Simulation summary

Q: What does HSE03 give for BaPt4In6 [P-6m2]?
A: The density of states within about 0.4 eV of the Fermi level is 0.313 states/eV per atom.

Q: What does r²SCAN+SOC give for RhAuCd4 [P4/mmm]?
A: The density of states within about 0.4 eV of the Fermi level is 0.335 states/eV per atom.

Q: What does DFT-PBEsol give for Ag10PtAu [Fmmm] (+1.5% (100) biaxial strain)?
A: The density of states within about 0.4 eV of the Fermi level is 0.284 states/eV per atom, the energy relative to the unstrained cell is 4.340 meV/atom and the mean in-plane stress, positive in tension is 2.868 GPa.

Task: estimate the DFT-PBEsol result for HfNbTa2Ge2 [Cmcm].
Answer: density of states within about 0.4 eV of the Fermi level 0.471 states/eV per atom

Q: What does optB86b-vdW give for Fe2CoMn3 [P2/m] (-0.5% (010) biaxial strain)?
A: The density of states within about 0.4 eV of the Fermi level is 1.304 states/eV per atom and the largest spin moment on one atom is 1.135 μB.

Task: estimate the DFT-r2SCAN result for a neutral C vacancy in Hf4SnC2As [P-6m2] (32-atom cell).
Answer: density of states within about 0.4 eV of the Fermi level 0.330 states/eV per atom

Q: What does MS-B86bl give for BaSiGe [P2/m] ((1+1) SL)?
A: The density of states within about 0.4 eV of the Fermi level is 0.209 states/eV per atom.

Q: What does DFT-HSE06 give for a Sb-for-Mo substitution in molybdenum monophosphide [P3m1] (site fraction 1/18)?
A: The density of states within about 0.4 eV of the Fermi level is 0.317 states/eV per atom.